DFT results

r²SCAN+rVV10 run on PdLaSb2 (space group P4/nmm, #129) finished: DOS(EF) (with SOC) = 0.68 per eV per atom
r2SCAN run on cubic Laves phase Co2Yb finished: DOS(EF) (with SOC) = 1.49 per eV per atom
r2SCAN run on Sn4Ga2Mn6Hf (space group P6/mmm, #191) finished: DOS(EF) (with SOC) = 0.51 per eV per atom
r2SCAN run on SnLa3Si (space group Cmmm, #65) finished: DOS(EF) (with SOC) = 0.69 per eV per atom
r2SCAN run on Rh3PtIn4 (space group I4/mmm) finished: DOS(EF) (with SOC) = 0.45 per eV per atom
r2SCAN run on BiNi2Y6 (space group Immm, #71) finished: DOS(EF) (with SOC) = 0.84 per eV per atom
r2SCAN run on AuCu2Ni (space group I-4m2, #119) finished: DOS(EF) (with SOC) = 0.48 per eV per atom
r2SCAN run on B2 IrTi finished: DOS(EF) (with SOC) = 1.03 per eV per atom, spin-orbit-corrected cohesive energy E_coh = 6.35 eV/atom
r2SCAN run on FeCo2Pt6 (space group C2/m) finished: DOS(EF) (with SOC) = 0.68 per eV per atom, spin-orbit-corrected cohesive energy E_coh = 5.14 eV/atom
r2SCAN run on NiHf4N2 (space group Cmcm, #63) finished: DOS(EF) (with SOC) = 0.49 per eV per atom, spin-orbit-corrected cohesive energy E_coh = 6.78 eV/atom
r2SCAN run on Y4PtSe3 (space group Cmmm) finished: DOS(EF) (with SOC) = 0.56 per eV per atom
r2SCAN run on BiPd3Ca2 (space group R-3m, #166) finished: DOS(EF) (with SOC) = 0.39 per eV per atom
r2SCAN run on WPd2 (space group Immm) finished: DOS(EF) (with SOC) = 0.53 per eV per atom
r2SCAN run on ordered Zr0.5Ti1.5Bi (space group C2/m, #12) finished: DOS(EF) (with SOC) = 0.50 per eV per atom
r2SCAN run on mu-Co6Ta7 finished: DOS(EF) (with SOC) = 0.96 per eV per atom, spin-orbit-corrected cohesive energy E_coh = 6.34 eV/atom
r2SCAN run on Co3Pt2Ga8 (space group Cmmm) finished: DOS(EF) (with SOC) = 0.30 per eV per atom